Calculated properties

tetragonal Np1 O6 Pa1 Rb2 (space group P4/mmm) | r2SCAN | Np–O nearest-neighbor distance 2.13 Å | Pa–O nearest-neighbor distance 2.17 Å | Rb–O nearest-neighbor distance 3.02 Å
hexagonal Bi1 N3 Sc4 (space group P6₃/mmc) | r2SCAN | density of states at the Fermi energy including spin-orbit interaction 0.32 per eV per atom
orthorhombic Cu3 Ir1 Zn4 (space group Pmma) | r2SCAN | plasma frequency 5.78 eV | RMS Fermi velocity 6.97 ×10⁵ m/s | figure of merit ρ0λ 11.3 ×10⁻¹⁶ Ω m² | minimum unscreened plasma frequency 4.63 eV | maximum Drude plasma frequency 6.44 eV | electrical resistivity times electron mean free path (ρ·λ) for transport along the best axis 9.59 ×10⁻¹⁶ Ω m²
MgZr4O9 (space group I-4), (120) surface | r2SCAN | surface energy σ 1.51 J m-2
tetragonal Bi2 In1 Pd7 (space group I4/mmm) | r2SCAN | electron occupation of the 4d subshell per palladium atom 9.4 | band center ε_4d − EF of occupied Pd states -2.77 eV | electron occupation of the 5s subshell per indium atom 1.1 | band center ε_5s − EF of occupied In states -6.13 eV | electron occupation of the 5p subshell per indium atom 1.9 | band center ε_5p − EF of occupied In states -3.74 eV
Pt₃Ge₀.₅Ga₀.₅ (space group I4/mcm), random alloy | r2SCAN (remark: The cell didn't keep the structure that is given, since the atoms of one kind of site moved 0.10 Å together, so its values are those of a distorted form) | ΔE_mix -6.8 meV per atom | solid-solution interaction parameter W -0.109 eV per shared site | theoretical density 18 g/cc | relative excess volume V^E/V_Vegard 0.1 %
triclinic C₁₀H₈ClMnN₃O₂ (space group P1̄) | r2SCAN+rVV10 | C–H nearest-neighbor distance 1.08 Å | C–O nearest-neighbor distance 1.23 Å | C–N nearest-neighbor distance 1.34 Å | minimum N–N interatomic distance 1.34 Å | Mn–O nearest-neighbor distance 2.09 Å | Mn–Cl nearest-neighbor distance 2.34 Å
tetragonal Ag1 Sn3 Sr2 Zn4 (space group P4̄m2) | r2SCAN | Sr 4d PDOS at EF (states/eV/Sr atom) 0.38 | Ag 4d PDOS at EF (states/eV/Ag atom) 0.042 | Zn 3d PDOS at EF (states/eV/Zn atom) 0.009 | Sn 5s PDOS at EF (states/eV/Sn atom) 0.022 | Sn 5p PDOS at EF (states/eV/Sn atom) 0.38
monoclinic Ba1 O8 Sb2 Sn1 (space group C2/m) | r2SCAN | average electron effective mass 0.41 mₑ
tetragonal Pd1 Rh2 Sn1 (space group P4/mmm) | r2SCAN | width of the hyperbolic region 0.00 eV | interband ε2 averaged over 800–2500 nm 36
2H-tungsten disulphide, Y substituting for W, in the growth regime where the defect forms most readily | r2SCAN+rVV10 with HSE06 band edges (remark: further charges may be stable) | defect formation energy at the valence band maximum (q = +1) 4.68 eV | defect formation energy at the valence band maximum (q = 0) 3.96 eV | defect formation energy at the valence band maximum (q = -1) 4.08 eV
trigonal Bi1 In1 Mn1 O6 (space group P3̄1c) | r2SCAN+U and HSE06 | frequency of the strongest IR mode 473 cm^-1 | integrated molar absorption coefficient of the strongest IR band 2782 km/mol | total IR intensity 7701 km/mol | largest ωLO among the polar modes 677 cm^-1
monoclinic La3 N6 Pa2 Th1 (space group C2/m) | r2SCAN | plasma frequency 3.00 eV | RMS Fermi velocity 4.03 ×10⁵ m/s | figure of merit ρ0λ 23.1 ×10⁻¹⁶ Ω m² | minimum unscreened plasma frequency 2.74 eV | maximum Drude plasma frequency 3.29 eV | electrical resistivity times electron mean free path (ρ·λ) for transport along the best axis 19.9 ×10⁻¹⁶ Ω m²
hexagonal ditungsten nitride (W₂N) (space group P6₃/mmc) | HSEsol | frequency of the lowest Γ-point optical mode (negative values denote imaginary frequencies) 57.65 cm^-1
K2AgVSe4 (space group Fddd), Cl substituting for Se, 1 in 16 | r2SCAN+rVV10 | total magnetic moment per cell 1 μ_B | highest spin magnetic moment among all atomic sites 1.029 μ_B
tetragonal O6 Ru1 Ta2 (space group P4₂/mnm) | r2SCAN | calculated minimum direct band gap 1.12 eV
LiYCu2P2 (space group P-3m1) | r2SCAN | plasma frequency 1.84 eV | RMS Fermi velocity 6.11 ×10⁵ m/s | figure of merit ρ0λ 91.7 ×10⁻¹⁶ Ω m² | minimum unscreened plasma frequency 1.79 eV | maximum Drude plasma frequency 1.93 eV | electrical resistivity times electron mean free path (ρ·λ) for transport along the best axis 86.2 ×10⁻¹⁶ Ω m²
amorphous Ge42Te30S28 | r2SCAN with HSE06's shift (remark: a learned potential made the glass; this method failed a lab check: Tauc gap, between like materials) | calculated Tauc gap energy ET 0.647 eV
trigonal Ge1 Ni1 O6 Te1 (space group P3̄1c) | r2SCAN+U shifted to the HSE06 gap | direct-transition absorption onset at α = 1 × 10⁴ cm⁻¹ 4.51 eV | calculated E_onset − Eg 0.46 eV | direct-transition absorption onset at α = 10 × 10⁴ cm⁻¹ 5.26 eV | direct absorption coefficient at 589 nm 0.00 per μm | ideal solar cell efficiency for a 0.5 μm thick absorber with direct absorption only 0.0 %
Zr4Pt2N (space group Fd-3m) | r2SCAN (remark: without LO-TO splitting) | ω_max(Γ) 474 cm^-1
orthorhombic B2 Co1 Cr2 (space group Cmmm) | r2SCAN | μ0M 1.15 T | spin polarisation P(EF) 16 %
monoclinic B1 Bi2 Pd8 (space group C2/m) | r2SCAN | theoretical density 11.6 g/cc
tetragonal Au2 Fe1 Ni1 (space group P4mm) | r2SCAN+SOC | spin magnetization μ₀M 0.78 T
orthorhombic lanthanum zirconate (La₂Zr₂O₇) (space group Cmc2₁) | r2SCAN (remark: signs depend on the cell's orientation) | r13 4.24 pm/V | r23 3.58 pm/V | r51 0.52 pm/V | r33 0.21 pm/V | r42 0.07 pm/V
AgInSeS (space group Cc) | r2SCAN+rVV10 and r2SCAN | dimensionless Fröhlich coupling strength for electrons 0.289 | stabilisation energy of the electron polaron 7.8 meV | electron polaron mass 0.10 mₑ | hole polaron coupling constant (Froehlich alpha) 0.607 | polaronic binding energy of a hole 17 meV | mean LO phonon frequency ωLO 27 meV
tetragonal Cd2 Ga1 Li1 Te4 (space group I4̄2m) | r2SCAN | atomic volume 32.7 Å^3/atom
monoclinic Ag3 F7 Pt1 (space group Cm) | r2SCAN | highest linear electro-optical (Pockels) coefficient 7.16 pm/V | max. electro-optic FOM (n³r) 50.5 pm/V | highest n³r normalized by the relative permittivity in the field direction 7.45 pm/V
CsMgNpF6 (space group Imma) | r2SCAN shifted to the HSE06 gap | direct-transition absorption onset at α = 1 × 10⁴ cm⁻¹ 4.96 eV | calculated E_onset − Eg 1.12 eV | direct-transition absorption onset at α = 10 × 10⁴ cm⁻¹ 5.52 eV | direct absorption coefficient at 589 nm 0.00 per μm | ideal solar cell efficiency for a 0.5 μm thick absorber with direct absorption only 0.0 %
cubic Cu1 Hf1 In1 Pt1 (space group F4̄3m) | r2SCAN | theoretical density 13.51 g/cc | mean NN distance 2.804 Å | cell parameter a 6.475 Å | average of the 8 shortest interatomic distances from the Pt site 2.804 Å
orthorhombic Cu1 Pt1 S2 Sb1 (space group Cmc2₁) | PBEsol | density of states within about 0.2 eV of the Fermi energy 0.176 states/eV per atom | modulus of rigidity (Hill average) 41.41 GPa | VRH-averaged elastic modulus E 110.5 GPa | Poisson's ratio νH in the Hill approximation 0.335 | aggregate compressional wave velocity VP 4.589 km s⁻¹ | polycrystalline transverse sound velocity 2.289 km s⁻¹
double perovskite Sr₂ScTaO₆ (space group P2₁/c), H interstitial, in the growth regime where the defect forms most readily | r2SCAN with HSE06 band edges | defect formation energy at the valence band maximum (q = +1) -1.64 eV | defect formation energy at the valence band maximum (q = -1) 6.60 eV
orthorhombic Ca2 Fe1 Ir2 (space group Immm) | r2SCAN+SOC | m_orb(Fe) for M ∥ c 0.073 μ_B